Simulation summary

A-site-ordered perovskite TmCu₃Fe₄O₁₂ (Im3̄, no. 204) was studied in r2SCAN+U, where its net magnetic moment excluding 4f moments equals 0.00 μB per formula unit. Within HSE06 + SOC, free carriers (electrons) in orthorhombic SnS (Cmcm) is found to have a maximum PF/τ at 300 K of 6.2 ×10¹⁰ W/(m K² s), a maximum PF/τ at 600 K of 23 ×10¹⁰ W/(m K² s) and a maximum PF/τ at 900 K of 49 ×10¹⁰ W/(m K² s). Within r2SCAN with HSE06 band edges, a v_F center in BaTaF₇ (Pa3̄) (site 24d at 0.1 0.13 0.77, in the growth that favours it most) is found to have a defect formation energy of the +1 charge state for E$_{F}$ at the valence band edge of -5.60 eV and a defect formation energy of the 0 charge state for E$_{F}$ at the valence band edge of 1.04 eV. Within r²SCAN, sulvanite-type Cu$_{3}$TaSe$_{4}$ is found to have a V/N of 22.8 Å3/atom.